First-principles data

According to r2SCAN, ScMg3 (Pm-3m) has a colour parameter L* of 76, an a* value of 4, a CIELAB b* of -5 and a chroma C* of 7. At the HSE06 level, orthorhombic Rb2SeO4 (Pnma) shows a calculated minimum vertical gap between the valence and conduction bands of 5.97 eV and a calculated band gap including spin-orbit coupling of 5.97 eV. At the r2SCAN+rVV10 level, triclinic PbBi25MnThTe7Se11S3 (P1) shows a mean atomic volume of 31.8 Å^3/atom. At the r2SCAN+rVV10 level, triclinic BaYMnSe4 (P-1) shows a main component V_zz of the EFG tensor at Ba of 5.52 ×10²¹ V/m², an electric field gradient asymmetry η at the barium nucleus of 0.22, an absolute value of the nuclear quadrupole coupling constant of barium of 31.5 MHz, a highest-frequency Ba NQR line of 15.9 MHz, a main component V_zz of the EFG tensor at Y of 5.25 ×10²¹ V/m² and an electric field gradient asymmetry η at the yttrium nucleus of 0.55.